Computed values

| Crystal | Method | Work of separation W_sep [J/m^2] | Minimum interfacial distance [angstrom] | Interface dipole Δ [eV] |
|---|---|---|---|---|
| ZnCO3(10-14) (R-3c) on a ThS2(011) (Pnma) substrate | r²SCAN+rVV10 | 0.944 | 2.27 | -0.0281 |